Simulation summary

Task: estimate the DFT (r2SCAN) result for TaGaCa₂O₆ (space group C2/m, #12).
Answer: elastic constant (C46) 7.6 GPa

Task: estimate the DFT (r2SCAN) result for SrBaGeO₄ (space group P2₁/m, #11).
Answer: elastic constant (C44) 19.8 GPa, elastic constant (C55) 37.4 GPa, elastic constant (C66) 8.5 GPa, elastic constant (C15) -27.5 GPa, elastic constant (C25) -1.9 GPa and elastic constant (C35) -5.1 GPa